Calculated properties

HSE06 gives Cu2ScInO4 [R-3m] a conventional cell volume (hexagonal axes) of 635.7 Å³ and a number of atoms in the cell of 48.
r²SCAN predicts that YB6 [Pm-3m] has a conventional cell volume (7 atoms) of 68.39 Å³.
r2SCAN+rVV10 predicts that SrNbO2N [Ima2] has a cell volume (Z = 4) of 266.0 Å³ and a volume per atom of 13.30 Å³.
r²SCAN gives Li2HgSnSe4 [I-42m] a unit cell volume (Z = 2) of 419.7 Å³.
r²SCAN gives K2AgAuO4 [Amm2] a unit cell volume of 301.8 Å³ and a number of formula units Z of 2.
HISS predicts that SrMn2Sb2 [P-3m1] (remark: not the ground state; doubtful: it relaxed to a cell whose proportions differ from the given one's by over 8%) has a unit-cell volume of 148.6 Å³, a number of atoms in the cell of 5 and a volume per atom of 29.73 Å³.
PET-OMat-S (machine-learned potential) predicts that K4ZnAsP [R3m] has a unit cell volume (hexagonal axes) of 761.2 Å³, a number of atoms in the cell of 21 and a volume per atom of 36.25 Å³.
r²SCAN gives RbBiF6 [Fm-3m] a unit cell volume of 881.3 Å³ and a number of formula units Z of 4.